Computed values

La3Ru2Ge4 (space group C2/m) by r²SCAN → average interband ε₂ between 800 and 2500 nm 32
Li6MgPb2 (space group P-3m1, trigonal) by r²SCAN → average interband ε₂ between 800 and 2500 nm 19
AsTiZr (space group I4/mmm, tetragonal) by r²SCAN → average interband ε₂ between 800 and 2500 nm 31
ScNbZn17 (space group R3m) by r²SCAN → average interband ε₂ between 800 and 2500 nm 43
Br5N2Tl4 (space group C2/m, monoclinic) by r²SCAN+rVV10 → average interband ε₂ between 800 and 2500 nm 3.3
Au2BaBiSb (space group P2_1/m, monoclinic) by r²SCAN+rVV10 → average interband ε₂ between 800 and 2500 nm 26
BiLa8Si5 (space group I-4, tetragonal) by r²SCAN → average interband ε₂ between 800 and 2500 nm 22
Al3Ca2Cu (space group P6_3/mmc, hexagonal) by r²SCAN → average interband ε₂ between 800 and 2500 nm 49
TaNiRuZn (space group I-4m2) by r²SCAN → average interband ε₂ between 800 and 2500 nm 24
CoGe2Ho (space group Cmcm, orthorhombic) by r²SCAN → average interband ε₂ between 800 and 2500 nm 23
NbRh2Si (space group P4/mmm, tetragonal) by r²SCAN → average interband ε₂ between 800 and 2500 nm 24
AgAl5La (space group P4/mmm, tetragonal) by r²SCAN → average interband ε₂ between 800 and 2500 nm 35
NbPZr (space group Pnma, orthorhombic) by r²SCAN → average interband ε₂ between 800 and 2500 nm 36
Hf2Pd4Si4Zr (space group Immm, orthorhombic) by r²SCAN → average interband ε₂ between 800 and 2500 nm 33
ordered IrGe0.5Si0.5 (space group Pmn2_1, orthorhombic) by r²SCAN → average interband ε₂ between 800 and 2500 nm 10
Rh4Ga3Si (space group I4/mmm) by r²SCAN → average interband ε₂ between 800 and 2500 nm 17
GeP3Sc8Te4 (space group R-3m, rhombohedral) by r²SCAN → average interband ε₂ between 800 and 2500 nm 4.2
Ba3Ga3Ge2 (space group Cmcm, orthorhombic) by r²SCAN → average interband ε₂ between 800 and 2500 nm 19
Ir3Rh3V2 (space group Pmmm, orthorhombic) by r²SCAN → average interband ε₂ between 800 and 2500 nm 66
Ru12Sc2Si7 (space group P-6, hexagonal) by r²SCAN → average interband ε₂ between 800 and 2500 nm 50
AlAs2Sc6Se3 (space group C2/m, monoclinic) by r²SCAN → average interband ε₂ between 800 and 2500 nm 16
AlNiZn2 (space group Pmmn, orthorhombic) by r²SCAN → average interband ε₂ between 800 and 2500 nm 18
Ho2RhSi3 (space group P63/mmc) by r²SCAN → average interband ε₂ between 800 and 2500 nm 24
Cu5NbPt6 (space group Cmmm, orthorhombic) by r²SCAN → average interband ε₂ between 800 and 2500 nm 45